Computed values

| Crystal | Space group | Case | Method | Remark | top zone-centre optical mode [1/cm] |
|---|---|---|---|---|---|
| Pb4HgSe2Te3 | R3m | - | GFN1-xTB (tight binding) | without LO-TO splitting | 190 |
| KPb2Cl5 | P21/c | - | r2SCAN-L | it relaxed far from the starting structure; without LO-TO splitting | 213 |
| imiterite (Ag₂HgS₂) | P2₁/c, No. 14 | - | r2SCAN | without LO-TO splitting | 327 |
| Ag(BF₄)₂ | C2/m, No. 12 | - | r2SCAN+rVV10 | without LO-TO splitting | 1186 |
| Ta₂CSi | Pmc2₁, No. 26 | - | PBEsol | without LO-TO splitting | 592 |
| Na₂CdI₄ | I4̄2m, No. 121 | - | HSE06 | without LO-TO splitting | 148 |
| Mg₂AgGaTe₄ | I4̄2m, No. 121 | [001] axis strained uniaxially by +3% | AM05 | without LO-TO splitting | 272 |
| Cs2Li4Br5Cl | I-42m | at 1.5 GPa | HSE06 | without LO-TO splitting | 401 |
| Zn₃SiGe₂P₆ | C2, No. 5 | - | PET-OMat-S (machine-learned potential) | without LO-TO splitting | 447 |
| barium cerate (BaCeO₃) | Imma, No. 74 | - | r2SCAN | without LO-TO splitting | 677 |
| Cr3Ge | Pm-3n | -4.5% biaxial strain in the (111) plane | r2SCAN | without LO-TO splitting | 371 |
| Cs3Ba4(CO3)3F5 | P63mc | - | r2SCAN | has imaginary modes; without LO-TO splitting | 1450 |